DFT results

1. orthorhombic Mg3La3Sc3Cd2In (space group Imm2): r2SCAN meta-GGA unit cell volume 641.3 Å³, number of formula units Z 2
2. cubic nickel digermanide (NiGe2) (space group Fm-3m): r2SCAN meta-GGA volume of the conventional unit cell (12 atoms) 183.6 Å³, volume per atom 15.30 Å³
3. orthorhombic tin (Sn) (space group Fmmm): GGA-PBEsol conventional cell volume (4 atoms) 105.2 Å³, volume per atom 26.29 Å³
4. Cd4As2S (space group P3m1): GGA-PBEsol cell volume V 199.5 Å³, number of atoms in the cell 7